Ta2Mo4C3 (space group C2/m, no. 12), C2/m ordering, 44% unlike pairs by PET-OMat-S (machine-learned potential) => atomic volume 13.1 Å^3/atom
Nb4V12BeB9(103) slab (space group P4/mcc, no. 124) by r2SCAN meta-GGA => surface energy per unit area 3.11 J/m^2
Ca4RuO6 (space group R-3c, no. 167) by r2SCAN meta-GGA => Ru-site V_zz -19.1 ×10²¹ V/m², EFG asymmetry parameter η at the Ru site 0.00, size of the Ru NMR quadrupolar coupling C_Q 212 MHz, frequency of the uppermost Ru NQR line 63.7 MHz, O-site V_zz 5.91 ×10²¹ V/m², EFG asymmetry parameter η at the O site 0.51
Ba3LaTa2O9 (space group P-3m1, no. 164) by r2SCAN meta-GGA => Im ε_inter at ħω = 3 eV 0.16, Im ε_inter at ħω = 5 eV 1.1
Ba2HgSOBr2 (space group Cm, no. 8) by HSE06 hybrid DFT => formation enthalpy -1.91 eV/atom
La2Pd5Zn4 (space group Fmmm, no. 69) by r2SCAN meta-GGA (remark: metallic, and in good metals electrons carry most of the heat) => K/μ 2.91, longitudinal speed of sound 4.22 km/s, v_t 2.05 km/s, Debye sound velocity v_D 2.30 km/s, Debye temperature (Θ_D) 257 K, κ_L,min 0.65 W/m·K
LaCeTi2O6 (space group Pmn21, no. 31) by r2SCAN+U shifted to the HSE06 gap => theoretical absorption threshold measured from the band-gap energy 0.47 eV, energy at which direct absorption first reaches 10 per micrometre 2.25 eV, ideal solar cell efficiency for a 0.5 μm thick absorber with direct absorption only 16.3 %
ordered Mg0.8Hg0.2S (space group R3m, no. 160), Li_{Hg}, defect formation energy minimized over growth conditions by r2SCAN with HSE06 band edges => defect formation energy E^f for a mid-gap Fermi level -0.06 eV